First-principles data

- Sr-Pd-Cu compound SrPdCu4 (space group P-6m2): r2SCAN meta-GGA conventional cell volume (6 atoms) 97.58 Å³
- Ti3VC3N (space group Amm2): GFN1-xTB (tight binding) conventional cell volume (16 atoms) 146.0 Å³, volume per atom 9.122 Å³
- AsLaO6Pt (space group P312): OFR2 conventional cell volume 116.3 Å³, number of atoms in the cell 9
- β-HgS (space group F-43m): DFT (PBEsol) conventional cell volume (Z = 4) 204.2 Å³
- C5Fe2SbTi5 (space group P4/mmm): DFT (PBEsol) conventional cell volume 140.4 Å³, number of formula units Z 1
- Ti-Ag-Zn-In compound TiAgZnIn (space group P4mm): optB86b-vdW conventional cell volume (Z = 1) 69.19 Å³
- Mn-Zn-Cd-In compound MnZnCd2In3 (space group C2/m): MACE-MPA-0 (machine-learned potential) conventional cell volume (14 atoms) 323.0 Å³
- Zr6Ga2FeN3 (space group C2/m): HSEsol conventional cell volume 373.8 Å³, number of formula units Z 2